First-principles data

Within HSEsol, Sc4FeZn3 (space group P4/mmm) is found to have a unit cell volume of 138.4 Å³, a number of formula units Z of 1 and a volume per atom of 17.30 Å³. Sc2RhIr (space group Fm-3m) was studied in r2SCAN, where its unit cell volume equals 265.4 Å³, its number of formula units Z equals 4 and its volume per atom equals 16.59 Å³. Within GFN1-xTB (tight binding), Sn7Si (space group P3m1) is found to have a cell volume of 260.7 Å³ and a number of atoms in the cell of 8. Within r²SCAN+rVV10, CaPtBi (space group F4̄3m) is found to have a volume of the unit cell of 303.4 Å³ and a number of formula units Z of 4. Within rev-vdW-DF2, HfMoVTe₆ (space group P3m1) is found to have a cell volume (Z = 1) of 236.8 Å³. K2CuBiCl6 (space group Fm-3m) was studied in PBEsol, where its volume of the unit cell equals 1103 Å³ and its number of formula units Z equals 4. CaCuMg₁₄O₁₆ (space group Pmmm) was studied in r²SCAN+U, where its volume of the unit cell (Z = 1) equals 308.2 Å³. Within r²SCAN+rVV10, CrAs2Se6 (space group R3) is found to have a volume of the unit cell (hexagonal axes) of 691.3 Å³ and a number of atoms in the cell of 27.